Compound & System & Method & Binding energy (BE) of one additional Co atom [eV] & Relaxation volume Ω$_{rel}$ of an interstitial cobalt atom [Å^3] & net cell magnetic moment change ΔM for one added Co atom [Bohr magnetons] \\
\hline
ilmenite-type LiNbO$_3$ & $\mathrm{Co_{i}}$ & DFT-r2SCAN & -2.66 & 10.8 & 1 \\